We ran r2SCAN+rVV10 with HSE06 band edges on interstitial selenium in B1 PbSe (at the allowed chemical potentials that minimize its formation energy) and found that its formation energy with Fermi level at valence band top (charge +2) is 2.18 eV, its formation energy with Fermi level at valence band top (charge +1) is 2.00 eV, its formation energy with Fermi level at valence band top (charge 0) is 1.87 eV and its formation energy with Fermi level at valence band top (charge -2) is 3.60 eV.
We ran DFT-HSE06 on an arsenic-site vacancy in MgCdSi<sub>2</sub>As<sub>4</sub> (I-4, No. 82) and found that its transition level above valence band (0/-1) is 0.81 eV and its transition level below conduction band (0/-1) is 1.08 eV.